Crystal; Symmetry; Case; Method; Binding energy of a single interstitial He atom [eV]; Change in cell volume induced by one extra helium atom [Å3]; ΔM_tot of the cell on adding one He atom [μ_B]
orthorhombic Zr3Y2Si3; Cmcm, No. 63; interstitial He; DFT (r2SCAN); -1.53; 5.9; 0.00